TlInI2 (R-3m, #166) / r2SCAN+rVV10 / unit cell volume (hexagonal axes, 12 atoms): 499.6 Å³
Cu3As2 (C2/m, #12) / r2SCAN+rVV10 / volume of the unit cell (Z = 32): 2541 Å³ / volume per atom: 15.88 Å³